DFT results

When cubic LuScAuGa [F-43m] is calculated with PBE, the cell volume is 332.4 Å³ and the number of atoms in the cell is 16.

We ran r2SCAN on cubic CaPb3F8 [Pm-3m] and found that its cell volume (Z = 1) is 195.6 Å³ and its volume per atom is 16.30 Å³.

We ran PET-OMAD-S+D3(BJ) (machine-learned potential) on AlN [Fm-3m] and found that its cell volume (8 atoms) is 64.83 Å³.

When Ba3Ag4S5 [P-1] is calculated with r2SCAN+rVV10, the cell volume is 1231 Å³ and the number of formula units Z is 4.

When tetragonal YPbSn2 [P4/mmm] is calculated with r2SCAN, the cell volume (4 atoms) is 107.8 Å³.

When monoclinic ZrTiGe2N5 [P21/m] is calculated with r2SCAN, the cell volume is 638.3 Å³ and the number of formula units Z is 6.

We ran LDA on CuAlTe2 [P3m1] and found that its cell volume (4 atoms) is 104.5 Å³ and its volume per atom is 26.13 Å³.

We ran r2SCAN on Na5NpO6 [C2/m] and found that its cell volume (24 atoms) is 307.9 Å³.

When rhombohedral GeBi2Te4 [R-3m] is calculated with r2SCAN+rVV10, the cell volume (hexagonal axes) is 683.2 Å³ and the number of atoms in the cell is 21.

We ran PET-OMat-S (machine-learned potential) on orthorhombic MnFe2PdNi2 [Pmmm] and found that its cell volume is 69.66 Å³ and its number of formula units Z is 1.

When monoclinic Pb2BiTaS6 [C2/m] is calculated with PBE, the cell volume is 510.1 Å³, the number of formula units Z is 2 and the volume per atom is 25.50 Å³.

When cubic Ti2MoAu [Fm-3m] is calculated with sX-LDA, the cell volume (16 atoms) is 248.4 Å³ and the volume per atom is 15.53 Å³.

We ran r2SCAN+U on monoclinic Na2CoO3 [C2/m] and found that its cell volume is 241.2 Å³ and its number of formula units Z is 4.

When orthorhombic UCo2Ni2In [C2221] is calculated with PBEsol, the cell volume is 326.1 Å³ and the number of atoms in the cell is 24.

When orthorhombic Mg3PSb [Cmme] is calculated with PBE+D3(BJ), the cell volume is 474.3 Å³ and the number of atoms in the cell is 20.

When orthorhombic NiCu3 [Pmmm] is calculated with LDA, the cell volume (4 atoms) is 42.38 Å³.